First-principles data

[r2SCAN] NiSi3P4 (I-42m): vibrational entropy (50 K) = 6.4 J/(mol K), vibrational entropy (100 K) = 32.8 J/(mol K), vibrational entropy (200 K) = 99.2 J/(mol K), vibrational entropy (298 K) = 156.8 J/(mol K), vibrational entropy (600 K) = 280.8 J/(mol K), vibrational entropy (1000 K) = 379.2 J/(mol K)
[r²SCAN+rVV10] NpI3 (Cmcm): vibrational entropy (50 K) = 44.0 J/(mol K), vibrational entropy (100 K) = 97.6 J/(mol K), vibrational entropy (200 K) = 162.0 J/(mol K), vibrational entropy (298 K) = 200.8 J/(mol K), vibrational entropy (600 K) = 270.4 J/(mol K), vibrational entropy (1000 K) = 321.2 J/(mol K)
[r²SCAN+U] Sr3Ni2O5 (Immm): vibrational entropy (50 K) = 11 J/(mol K), vibrational entropy (100 K) = 54 J/(mol K), vibrational entropy (200 K) = 150 J/(mol K), vibrational entropy (298 K) = 227 J/(mol K), vibrational entropy (600 K) = 385 J/(mol K), vibrational entropy (1000 K) = 509 J/(mol K)
[r2SCAN] NiPd3Si4 (P21/m): vibrational entropy (50 K) = 15.2 J/(mol K), vibrational entropy (100 K) = 61.6 J/(mol K), vibrational entropy (200 K) = 152.8 J/(mol K), vibrational entropy (298 K) = 221.6 J/(mol K), vibrational entropy (600 K) = 352.8 J/(mol K), vibrational entropy (1000 K) = 453.6 J/(mol K)
[r²SCAN+U] ErMnO3 (Pnma): vibrational entropy (50 K) = 6.5 J/(mol K), vibrational entropy (100 K) = 24.5 J/(mol K), vibrational entropy (200 K) = 64.5 J/(mol K), vibrational entropy (298 K) = 99.5 J/(mol K), vibrational entropy (600 K) = 175.5 J/(mol K), vibrational entropy (1000 K) = 236.5 J/(mol K)
[r²SCAN+U] NiP2O6 (C2/c): vibrational entropy (50 K) = 7.2 J/(mol K), vibrational entropy (100 K) = 30.6 J/(mol K), vibrational entropy (200 K) = 86.4 J/(mol K), vibrational entropy (298 K) = 135.9 J/(mol K), vibrational entropy (600 K) = 252.9 J/(mol K), vibrational entropy (1000 K) = 355.5 J/(mol K)
[r2SCAN] NaCdAlF6 (Pnma): vibrational entropy (50 K) = 17.1 J/(mol K), vibrational entropy (100 K) = 57.6 J/(mol K), vibrational entropy (200 K) = 142.2 J/(mol K), vibrational entropy (298 K) = 210.6 J/(mol K), vibrational entropy (600 K) = 351.0 J/(mol K), vibrational entropy (1000 K) = 462.6 J/(mol K)
[r²SCAN+rVV10] γ-SeO2: vibrational entropy (50 K) = 7.8 J/(mol K), vibrational entropy (100 K) = 21.9 J/(mol K), vibrational entropy (200 K) = 48.0 J/(mol K), vibrational entropy (298 K) = 68.7 J/(mol K), vibrational entropy (600 K) = 112.8 J/(mol K), vibrational entropy (1000 K) = 148.8 J/(mol K) [experiment: SeO2 (P42/mbc): standard entropy = 66.72 J/(mol K) (298 K)]
[r2SCAN] NaHF2 (R-3m): vibrational entropy (50 K) = 7.2 J/(mol K), vibrational entropy (100 K) = 26.0 J/(mol K), vibrational entropy (200 K) = 60.4 J/(mol K), vibrational entropy (298 K) = 86.0 J/(mol K), vibrational entropy (600 K) = 138.8 J/(mol K), vibrational entropy (1000 K) = 184.0 J/(mol K) [experiment: standard entropy = 90.9 J/(mol K) (298 K)]
[r2SCAN] RbNd2CuS4 (Cmcm): vibrational entropy (50 K) = 36.0 J/(mol K), vibrational entropy (100 K) = 104.0 J/(mol K), vibrational entropy (200 K) = 211.2 J/(mol K), vibrational entropy (298 K) = 283.2 J/(mol K), vibrational entropy (600 K) = 418.4 J/(mol K), vibrational entropy (1000 K) = 519.2 J/(mol K)
[r²SCAN+rVV10] CuSb2Xe4F20 (I-4): vibrational entropy (50 K) = 157 J/(mol K), vibrational entropy (100 K) = 340 J/(mol K), vibrational entropy (200 K) = 629 J/(mol K), vibrational entropy (298 K) = 842 J/(mol K), vibrational entropy (600 K) = 1269 J/(mol K), vibrational entropy (1000 K) = 1601 J/(mol K)
[r2SCAN] BeGaAlSe4 (I-4): vibrational entropy (50 K) = 22.4 J/(mol K), vibrational entropy (100 K) = 69.3 J/(mol K), vibrational entropy (200 K) = 149.8 J/(mol K), vibrational entropy (298 K) = 207.9 J/(mol K), vibrational entropy (600 K) = 322.0 J/(mol K), vibrational entropy (1000 K) = 409.5 J/(mol K)
[r²SCAN+rVV10] Hg2CdSe3 (Cc): vibrational entropy (50 K) = 80.4 J/(mol K), vibrational entropy (100 K) = 148.2 J/(mol K), vibrational entropy (200 K) = 238.8 J/(mol K), vibrational entropy (298 K) = 295.8 J/(mol K), vibrational entropy (600 K) = 399.0 J/(mol K), vibrational entropy (1000 K) = 474.6 J/(mol K)
[r2SCAN] CaPdTeO6 (P-31c): vibrational entropy (50 K) = 9.0 J/(mol K), vibrational entropy (100 K) = 34.2 J/(mol K), vibrational entropy (200 K) = 96.3 J/(mol K), vibrational entropy (298 K) = 153.9 J/(mol K), vibrational entropy (600 K) = 285.3 J/(mol K), vibrational entropy (1000 K) = 393.3 J/(mol K)
[r2SCAN] weberite-type Sm3TaO7 (C2221): vibrational entropy (50 K) = 21 J/(mol K), vibrational entropy (100 K) = 70 J/(mol K), vibrational entropy (200 K) = 168 J/(mol K), vibrational entropy (298 K) = 249 J/(mol K), vibrational entropy (600 K) = 417 J/(mol K), vibrational entropy (1000 K) = 552 J/(mol K)
[r2SCAN] Ti5GaSb2 (I4/mcm): vibrational entropy (50 K) = 16.8 J/(mol K), vibrational entropy (100 K) = 67.2 J/(mol K), vibrational entropy (200 K) = 166.4 J/(mol K), vibrational entropy (298 K) = 237.6 J/(mol K), vibrational entropy (600 K) = 371.2 J/(mol K), vibrational entropy (1000 K) = 472.0 J/(mol K)